At the r2SCAN level, Co₅Pd [Cmmm] shows a site moments (Pd) of 0.27 μB. According to PBEsol, Ca₂LaPt₂PdCd₃ [Amm2] has a lowest optical phonon at the zone centre (negative if imaginary) of 58.54 cm⁻¹. According to r2SCAN+rVV10, La₅AuSe₈ [I-4] has a hole mass (in the ab plane) of 0.67 m_e and a hole mass (along c) of 27 m_e. According to r2SCAN+rVV10, a random alloy of Mo0.65Zr0.35Se2 [R3m] has a volume of 22.1 Å³ per atom. At the r2SCAN level, LiZrPtIn [F-43m] shows a volume of 17.2 Å³ per atom. At the r2SCAN level, the (10-2) facet of Cs₅SiBiAs₂ [P2₁/m] shows a surface energy of 0.18 J/m². At the r2SCAN level, BeGeN2 [I-42d] (at 600 K) shows a frequency below which heat is carried in 100 nm grains (50%) of 152 cm-1 and a frequency below which heat is carried in 100 nm grains (90%) of 456 cm-1. At the r2SCAN level, La₂MgO₂Se₂ [P-4m2] shows an energy above hull of 53 meV/atom, a cohesive energy of 5.75 eV/atom and a density of 5.34 g/cm³. According to HSE06, Ba₂YAlS₅ [Cmc2₁] has an electronic permittivity of 4.72, a refractive index of 2.17, a birefringence of 0.072, a reflectance below the gap of 0.136 and an electronic polarisability of 30.9 Å³ per formula unit. At the r2SCAN+rVV10 level, Ni3CoSe8 [C2/m] shows a states at the Fermi level per eV per atom of its element (Ni 3d) of 0.27, a states at the Fermi level per eV per atom of its element (Co 3d) of 0.27 and a states at the Fermi level per eV per atom of its element (Se 4p) of 0.26. According to r2SCAN, Ti₂Ni₄CdGa [P4/mmm] (in the unit cell of Ti₂Ni₄InGa) has a theoretical band gap of 0.00 eV. According to r2SCAN, Co₃PtCu₂ [P-3m1] has a bulk modulus of 197 GPa.